Simulation summary

When Tm3Lu5O12 (R-3) is calculated with HSE06, the cell volume (hexagonal axes, Z = 6) is 1684 Å³ and the volume per atom is 14.03 Å³.
We ran r²SCAN on ZnHgSTe (Pmm2) and found that its volume of the conventional unit cell is 108.2 Å³ and its number of formula units Z is 1.
We ran PBE+U on CdMn6CrO12 (R-3) and found that its unit cell volume (hexagonal axes, Z = 3) is 628.8 Å³ and its volume per atom is 10.48 Å³.
When Ge2STe (Cm) is calculated with HSE06, the unit cell volume (8 atoms) is 196.1 Å³ and the volume per atom is 24.52 Å³.
We ran r2SCAN+D3 on AlB2-type HfB2 (P6/mmm) and found that its unit cell volume (3 atoms) is 29.31 Å³ and its volume per atom is 9.770 Å³.
We ran r2SCAN+rVV10 on Ba6SnNb4O18 (R-3m) and found that its cell volume V (hexagonal axes, 87 atoms) is 1234 Å³ and its volume per atom is 14.18 Å³.
When Ca5InGe9O24 (Cm) is calculated with HSE06, the unit-cell volume is 1828 Å³ and the number of atoms in the cell is 156.
When Cd3SeTe2 (Cc) is calculated with r²SCAN, the unit cell volume is 791.6 Å³ and the number of atoms in the cell is 24.
We ran SevenNet-0 (machine-learned potential) on TaNbSe5 (Pm) and found that its unit cell volume (Z = 1) is 207.3 Å³.
We ran PET-MAD-S 1.6 (machine-learned potential) on Pd5Mg (P-62m) and found that its unit-cell volume is 90.59 Å³ and its number of formula units Z is 1.
When Cu2AuGaSe4 (I-42m) is calculated with r²SCAN, the unit cell volume (16 atoms) is 355.4 Å³ and the volume per atom is 22.21 Å³.
We ran r²SCAN on RhCu12Ga3 (P4/mmm) and found that its conventional cell volume (16 atoms) is 193.8 Å³.